Computed values

crystal	space group	method	volume of the conventional unit cell [Å³]	number of atoms in the cell
BaHg2P2	I4/mmm	DFT-PBEsol	242.2	10
TiWSSe3	P3m1	rVV10	126.6	6